Q: What does HSE give for AsBePSn (Cc, No. 9)?
A: The volume of the conventional unit cell is 333.6 Å³ and the number of formula units Z is 4.

Q: What does r²SCAN give for BaH₆IrNa (F-43m, No. 216)?
A: The volume of the conventional unit cell is 472.7 Å³ and the number of atoms in the cell is 36.

Task: estimate the MACE-MPA-0 (machine-learned potential) result for Br₃Cl₃Rb₂V₂ (Pm, No. 6) (remark: not the ground state).
Answer: volume of the conventional unit cell (10 atoms) 296.2 Å³

Task: estimate the GGA-PBE result for Au₄Cl₃N₃ (C2, No. 5).
Answer: volume of the conventional unit cell 391.9 Å³ and number of formula units Z 2

Q: What does PET-OMat-S (machine-learned potential) give for Ag₃K₅ (P3m1, No. 156)?
A: The volume of the conventional unit cell is 416.7 Å³ and the number of atoms in the cell is 8.

Q: What does r²SCAN give for antiperovskite HLi₃Te?
A: The volume of the conventional unit cell (Z = 1) is 73.93 Å³.

Q: What does GGA-PBE give for Li₈OS₃ (Pm-3m, No. 221)?
A: The volume of the conventional unit cell (Z = 1) is 162.2 Å³.

Q: What does r²SCAN give for Al₃Ti₂Zn (Cmmm, No. 65)?
A: The volume of the conventional unit cell (Z = 2) is 185.6 Å³.